{"compound": "Ti6NO", "space_group": "P-31c, No. 163", "method": "SevenNet-l3i5 (machine-learned potential)", "volume of the conventional unit cell [Å³]": 222.5, "number of atoms in the cell": 16}
{"compound": "ZnCaGe", "space_group": "P4/nmm, No. 129", "method": "PET-OMAD-S (machine-learned potential)", "unit cell volume [Å³]": 121.9, "number of formula units Z": 2}
{"compound": "BrCl2I", "space_group": "Aem2, No. 39", "method": "r2SCAN+D4", "unit cell volume [Å³]": 510.2, "number of atoms in the cell": 16}
{"compound": "Ta2LiKO6", "space_group": "P4mm, No. 99", "method": "DFT-r2SCAN", "cell volume (10 atoms) [Å³]": 126.0, "volume per atom [Å³]": 12.60}
{"compound": "Sr2HfSnO6", "space_group": "P21/c", "method": "DFT-r2SCAN", "unit cell volume [Å³]": 269.0, "number of formula units Z": 2, "volume per atom [Å³]": 13.45}
{"compound": "Au3Na3Sb2", "space_group": "R-3m, No. 166", "method": "DFT-PBE", "unit-cell volume (hexagonal axes, Z = 3) [Å³]": 618.1}
{"compound": "Ta3Ni2", "space_group": "I4/mmm", "method": "DFT-PBEsol", "unit cell volume (Z = 2) [Å³]": 148.1}
{"compound": "CdNa2Cl4", "space_group": "Pbam, No. 55", "method": "r2SCAN+rVV10", "cell volume V (Z = 2) [Å³]": 321.7}
{"compound": "ordered In0.5Ga0.5S", "space_group": "Pm, No. 6", "method": "PET-MAD-S 1.6+D3(BJ) (machine-learned potential)", "volume of the conventional unit cell [Å³]": 189.2, "number of atoms in the cell": 8, "volume per atom [Å³]": 23.65}
{"compound": "CaSiN2", "space_group": "Pbca", "method": "BEEF-vdW", "unit cell volume (Z = 16) [Å³]": 789.8}
{"compound": "ZrNiO3", "space_group": "Pnma, No. 62", "method": "r2SCAN+U", "conventional cell volume (20 atoms) [Å³]": 209.8}
{"compound": "Fe3O5B", "space_group": "P2/m, No. 10", "method": "r2SCAN+U", "cell volume V [Å³]": 180.4, "number of atoms in the cell": 18}